Simulation summary

GAM run on VWRhPt in Pmmm finished: unit-cell volume (Z = 1) = 58.11 Å³
DFT (r2SCAN) run on Hf₄Pt₄Zn₃Hg in P1̄ finished: unit-cell volume = 209.8 Å³, number of formula units Z = 1
MACE-MPA-0 (machine-learned potential) run on MgZnGeS₄ in Imma finished: unit-cell volume = 559.6 Å³, number of formula units Z = 4
DFT (r2SCAN) run on ZrNi₄Zn₃ in Pmma finished: unit-cell volume (Z = 2) = 204.0 Å³
r2SCAN+D4 run on CuCN in R3m finished: unit-cell volume (hexagonal axes) = 136.3 Å³, number of atoms in the cell = 9
r2SCAN+rVV10 run on LiMg2InTe4 in I-42m finished: unit-cell volume (16 atoms) = 529.1 Å³
hybrid DFT (HSE06) run on Bi2O2Te in I4/mmm finished: unit-cell volume = 200.5 Å³, number of formula units Z = 2
HSEsol run on ordered Sn₀.₅Ge₀.₅ in Pmna finished: unit-cell volume = 222.5 Å³, number of atoms in the cell = 8
SevenNet-0 (machine-learned potential) run on InCuFe₂S₄ in I4̄2m finished: unit-cell volume = 326.7 Å³, number of atoms in the cell = 16
DFT (r2SCAN) run on AcTc2Ge2 in I4/mmm finished: unit-cell volume = 204.2 Å³, number of formula units Z = 2, volume per atom = 20.42 Å³
DFT (r2SCAN) run on OsB₄ in P4₂/nmc finished: unit-cell volume = 79.40 Å³, number of atoms in the cell = 10, volume per atom = 7.940 Å³
DFT (r2SCAN) run on In₄AsP₃ in Amm2 finished: unit-cell volume = 422.6 Å³, number of formula units Z = 2